Computed values

1. trigonal WTeSe (P-3m1), for T = 600 K: r2SCAN+rVV10 median phonon mean free path for heat conduction 57 nm, median group velocity v_g of the heat carriers 2.2 km/s, median phonon lifetime (heat-carrying modes) 23 ps
2. cubic InAl3As4 (P-43m), for T = 600 K: DFT-r2SCAN median phonon mean free path for heat conduction 120 nm, median group velocity v_g of the heat carriers 2.5 km/s, median phonon lifetime (heat-carrying modes) 46 ps
3. K2Ti(IO3)6 (R-3), at 300 K: DFT-r2SCAN median phonon mean free path for heat conduction 11 nm, median group velocity v_g of the heat carriers 1.9 km/s, median phonon lifetime (heat-carrying modes) 5.0 ps
4. tetragonal Zn4TeSe2S (I-42m), for T = 300 K: DFT-r2SCAN median phonon mean free path for heat conduction 180 nm, median group velocity v_g of the heat carriers 2.2 km/s, median phonon lifetime (heat-carrying modes) 69 ps